In$_{3}$Nb$_{5}$ (No. 65) | vdW-DF3-opt1 | unit-cell volume (16 atoms) 300.3 Å³
Be$_{2}$CaO$_{8}$P$_{2}$ (No. 14) | r2SCAN | cell volume V (52 atoms) 568.9 Å³
orthorhombic MoO$_{4}$Rb$_{2}$ (No. 62) | r²SCAN+U | volume of the conventional unit cell (28 atoms) 574.0 Å³
CaMg$_{3}$O$_{2}$S$_{2}$ (No. 5) | r2SCAN | cell volume V 269.3 Å³ | number of formula units Z 2
CuNi (No. 194) | PET-OMat-S (machine-learned potential) | volume of the unit cell 44.71 Å³ | number of formula units Z 2
Mg$_{2}$O$_{8}$P$_{2}$Sr (No. 148) | PBEsol | cell volume V (hexagonal axes, Z = 3) 437.2 Å³ | volume per atom 11.21 Å³
HfSe2IBr (C2) | BEEF-vdW | unit-cell volume 659.6 Å³ | number of atoms in the cell 20
Pt5InP (P4/mmm) | PBEsol | unit cell volume (Z = 1) 108.7 Å³ | volume per atom 15.54 Å³
Ba$_{2}$O$_{11}$Te$_{2}$V$_{2}$ (No. 11) | PBE+U | volume of the unit cell (Z = 2) 580.7 Å³
Sr2AuSb (Fm-3m) | MS0 | unit cell volume (16 atoms) 490.9 Å³
B$_{6}$Ga$_{2}$Ni$_{21}$ (No. 225) | r2SCAN | volume of the conventional unit cell 1115 Å³ | number of atoms in the cell 116
YAH (AlO$_{3}$Y) | PBE | cell volume 120.1 Å³ | number of atoms in the cell 10 | volume per atom 12.01 Å³
CdGaIrRh (No. 216) | r2SCAN | cell volume V (Z = 4) 239.9 Å³
GeLa$_{2}$S (No. 166) | r²SCAN+rVV10 | conventional cell volume (hexagonal axes, 12 atoms) 338.5 Å³
N$_{2}$OScTa (No. 46) | PBEsol | volume of the unit cell 229.9 Å³ | number of formula units Z 4
2H β-GaSe | PET-MAD-S 1.6+D3(BJ) (machine-learned potential) | cell volume V (8 atoms) 195.3 Å³